Calculated properties

Compound	Symmetry	Theory	Remark	Result
monoclinic CuAg2Ni3O6	#12	PBEsol	doubtful: it relaxed to a cell whose proportions differ from the given one's by over 8%	cell volume V 258.2 Å³; number of atoms in the cell 24; volume per atom 10.76 Å³
cubic FeGe2TaO6	#225	PBE	-	cell volume V 460.7 Å³; number of formula units Z 4; volume per atom 11.52 Å³